Computed values

AlAsCdSe (R3m) | r2SCAN+rVV10 | unit cell volume (hexagonal axes, 12 atoms) 301.3 Å³
SeTeZn2 (R3m) | r2SCAN+rVV10 | unit-cell volume (hexagonal axes) 354.9 Å³ | number of formula units Z 3
Pb5STe5Zn (P3m1) | DFT-LDA | volume of the conventional unit cell (12 atoms) 447.2 Å³ | volume per atom 37.27 Å³
Ag8Ge4Hg3O16W (P1) | r2SCAN meta-GGA | volume of the unit cell 482.9 Å³ | number of atoms in the cell 32 | volume per atom 15.09 Å³